Q: What does MACE-MPA-0 (machine-learned potential) give for tetragonal GaNi2Co (space group P4/mmm, no. 123) (-3% [001] uniaxial strain)?
A: The total energy per atom referenced to zero strain is 4.255 meV atom⁻¹ and the uniaxial stress (+ tensile, − compressive) is -3.557 GPa.

Task: estimate the PET-MAD-S 1.6 (machine-learned potential) result for monoclinic InCu2BaSe3S (space group Cm, no. 8) (-4.5% [010] uniaxial strain).
Answer: total energy per atom referenced to zero strain 8.851 meV atom⁻¹ and uniaxial stress (+ tensile, − compressive) -2.404 GPa

Q: What does DFT-LDA give for tetragonal TaNaLi2S4 (space group P-42m, no. 111) (+3% (001) biaxial strain)?
A: The total energy per atom referenced to zero strain is 4.749 meV atom⁻¹ and the mean in-plane stress σ∥ (positive = tensile) is 0.808 GPa.

Task: estimate the SevenNet-0 (machine-learned potential) result for monoclinic Mn3AsCl2Br (space group Pm, no. 6) (-1% (010) biaxial strain).
Answer: total energy per atom referenced to zero strain 0.545 meV atom⁻¹ and mean in-plane stress σ∥ (positive = tensile) -0.291 GPa

Q: What does PET-MAD-S 1.6 (machine-learned potential) give for tetragonal YBaSe2F (space group P4/mmm, no. 123) (-2% (001) biaxial strain)?
A: The total energy per atom referenced to zero strain is 10.68 meV atom⁻¹ and the mean in-plane stress σ∥ (positive = tensile) is -3.240 GPa.

Q: What does AM05 give for tetragonal Zn2La2AsSbO2 (space group P4mm, no. 99) ((001) biaxial strain, ε∥ = +2.4%, ε⊥ = 0)?
A: The total energy per atom referenced to zero strain is 12.11 meV atom⁻¹ and the mean in-plane stress σ∥ (positive = tensile) is 4.095 GPa.

Q: What does DFT-LDA give for monoclinic Nb2Mg3O8 (space group C2/m, no. 12) (ε = -4.5% along [001], all other strain components zero)?
A: The total energy per atom referenced to zero strain is 14.92 meV atom⁻¹ and the uniaxial stress (+ tensile, − compressive) is -8.899 GPa.

Q: What does MACE-MPA-0 (machine-learned potential) give for tetragonal Cu2Sc2Ba3O5S2 (space group I4/mmm, no. 139) (-2.25% [001] uniaxial strain)?
A: The total energy per atom referenced to zero strain is 1.872 meV atom⁻¹ and the uniaxial stress (+ tensile, − compressive) is -1.559 GPa.

Task: estimate the MACE-MPA-0+D3(BJ) (machine-learned potential) result for orthorhombic carborundum (space group Cmmm, no. 65) (under +2.25% shear between [010] and [100]) (remark: doubtful: it relaxed to a cell whose proportions differ from the given one's by over 8%).
Answer: total energy per atom referenced to zero strain 0.096 meV atom⁻¹ and tangential stress 0.116 GPa

Q: What does DFT (PBEsol) give for trigonal Al2InN3 (space group P-3m1, no. 164) (+3% [1-100] uniaxial strain)?
A: The total energy per atom referenced to zero strain is 9.180 meV atom⁻¹ and the uniaxial stress (+ tensile, − compressive) is 9.752 GPa.

Task: estimate the r2SCAN+D3(BJ)-ATM result for cubic sodium monoxide (space group Fd-3m, no. 227) (-2% (111) biaxial strain).
Answer: total energy per atom referenced to zero strain 1.879 meV atom⁻¹ and mean in-plane stress σ∥ (positive = tensile) -0.365 GPa

Q: What does r2SCAN meta-GGA give for rhombohedral zinc hexafluorostannate (space group R-3, no. 148) (+3% (0001) biaxial strain)?
A: The total energy per atom referenced to zero strain is 1.830 meV atom⁻¹ and the mean in-plane stress σ∥ (positive = tensile) is 0.671 GPa.

Q: What does rigid-ion Morse (force field) give for orthorhombic Ti2ZrBa3O9 (space group Amm2, no. 38) (-1% (001) biaxial strain) (remark: doubtful)?
A: The total energy per atom referenced to zero strain is 3.020 meV atom⁻¹ and the mean in-plane stress σ∥ (positive = tensile) is -3.639 GPa.

Task: estimate the MEAM (force field) result for γ-elemental iron (-0.5% [110] uniaxial strain).
Answer: total energy per atom referenced to zero strain -10.81 meV atom⁻¹ and uniaxial stress (+ tensile, − compressive) 5.373 GPa

Task: estimate the r2SCAN+D3(BJ) result for rhombohedral WSSe (space group R3m, no. 160) ((0001) biaxial strain, ε∥ = +1.5%, ε⊥ = 0).
Answer: total energy per atom referenced to zero strain 7.124 meV atom⁻¹ and mean in-plane stress σ∥ (positive = tensile) 3.969 GPa

Q: What does EAM (force field) give for Pd2Pt2Al (space group I4/mmm) (+3% uniaxial strain along [100], other dimensions held)?
A: The total energy per atom referenced to zero strain is 10.50 meV atom⁻¹ and the uniaxial stress (+ tensile, − compressive) is 6.719 GPa.

Q: What does GFN1-xTB (tight binding) give for MgBe3Se4 (space group P-43m) (+3% biaxial strain in the (001) plane, other dimensions held)?
A: The total energy per atom referenced to zero strain is 17.60 meV atom⁻¹ and the mean in-plane stress σ∥ (positive = tensile) is 4.720 GPa.